DFT results

Crystal, Symmetry, Functional, Result
cubic MgCuZn3, "Fm-3m, no. 225", DFT (r2SCAN), net moment 0.00 μB per formula unit
orthorhombic CsTa2Se4, "Pmmn, no. 59", DFT (r2SCAN), magnetic moment per formula unit 0.00 μB
tetragonal CrSb2O4, "P42/mbc, no. 135", DFT (r2SCAN), magnetic moment per formula unit 0.00 μB
rhombohedral InNiO3, "R3c, no. 161", DFT (PBEsol), net magnetic moment per formula unit 0.77 μB
Cs3As, P63/m, r2SCAN+rVV10, magnetic moment 0.00 μB/formula unit
tetragonal SrMo2As2, "I4/mmm, no. 139", DFT (r2SCAN), net moment per formula unit 0.00 μB
hexagonal TiCd2, "P6/mmm, no. 191", DFT (PBEsol), magnetic moment per formula unit 0.13 μB
B2 PdBe, "Pm-3m, no. 221", DFT (LDA), total spin moment per formula unit 0.00 μB